crystal, symmetry, theory, result
Fe₅O₆(OH)₂, "Imm2, no. 44", DFT-r2SCAN, volume of the conventional unit cell (Z = 2) 297.6 Å³; volume per atom 9.920 Å³
CsPbF₂I, "Pmmm, no. 47", PET-MAD-S 1.6 (machine-learned potential), volume of the conventional unit cell (10 atoms) 313.1 Å³; volume per atom 31.31 Å³
Ta₄Te₇S, "Pm, no. 6", r2SCAN+D3(BJ), volume of the conventional unit cell 310.8 Å³; number of formula units Z 1
TaAs, P63/mmc, DFT-PBEsol, volume of the conventional unit cell 67.92 Å³; number of atoms in the cell 4
NdFe₄Sb₁₂ skutterudite, -, DFT-r2SCAN, volume of the conventional unit cell (34 atoms) 772.1 Å³; volume per atom 22.71 Å³
Ca₂AuO₂Cl, "R3̄m, no. 166", DFT-HSE06, "volume of the conventional unit cell (hexagonal axes, Z = 3) 343.0 Å³"
BaLaGa₂Ge₂, "P3̄m1, no. 164", PET-OMat-S (machine-learned potential), volume of the conventional unit cell 156.8 Å³; number of formula units Z 1
L12 Fe₃Ga, -, vdW-DF2, volume of the conventional unit cell 52.03 Å³; number of formula units Z 1
NbS₂H, "R3m, no. 160", PET-MAD-S 1.6+D3(BJ) (machine-learned potential), "volume of the conventional unit cell (hexagonal axes, 12 atoms) 185.3 Å³; volume per atom 15.44 Å³"
Hf4ZnInC2, P-6m2, DFT-PBEsol, volume of the conventional unit cell 132.8 Å³; number of atoms in the cell 8; volume per atom 16.60 Å³
C₄H₄Mn₃O₁₀P₂, "P1̄, no. 2", r2SCAN+U+rVV10, volume of the conventional unit cell (46 atoms) 489.9 Å³
TaAl, "P4/mmm, no. 123", DFT-r2SCAN, volume of the conventional unit cell (Z = 1) 33.16 Å³; volume per atom 16.58 Å³